Computed values

Within PBE+D3, pyrite FeS2 (space group Pa-3) (remark: of the electrons alone, at long wavelengths) is found to have a refractive index of 4.46 and a birefringence of 0.000. As measured, FeS2 (Pa-3) has a refractive index of 2.5 (pyrite type, at 496 nm).
Within HSE06, of the electrons alone, at long wavelengths, PbNd6O4(PO4)4 (space group P-1) is found to have a refractive index of 1.834 and a birefringence of 0.031.
BaZnF4 (space group Cmc21) was studied in revPBE (remark: of the electrons alone, at long wavelengths), where its refractive index equals 1.56 and its birefringence equals 0.0420. In experiments on it, the refractive index is 1.514 (at 1060 nm, greatest principal value).
Cu3CdTi4O12 (space group Im-3) was studied in revPBE (remark: of the electrons alone, at long wavelengths), where its refractive index equals 3.24 and its birefringence equals 0.000.